{"formula": "monoclinic Sc₃₀C₄₀Cl", "sg": "C2, #5", "case": "nonmagnetic calculation", "xc": "r2SCAN", "density [g/cm³]": 3.53, "cohesive energy [eV/atom]": 6.48, "states at Fermi level [per eV per atom]": 0.226}
{"formula": "AgCu2AsSe4", "sg": "I-42m", "xc": "r2SCAN+rVV10", "density [g/cm³]": 5.79, "energy above competing phases [meV/atom]": 15, "cohesive energy [eV/atom]": 3.30, "states at Fermi level [per eV per atom]": 0.04}
{"formula": "orthorhombic MgSnS₂", "sg": "Pmm2, #25", "xc": "r2SCAN", "density [g/cm³]": 3.996, "mean distance to the nearest neighbour [Å]": 2.647, "lattice constant a [Å]": 3.837, "lattice constant b [Å]": 5.593, "lattice constant c [Å]": 12.03}
{"formula": "Zn2Co2FeO5", "sg": "C2", "xc": "r2SCAN+U", "density [g/cm³]": 5.34}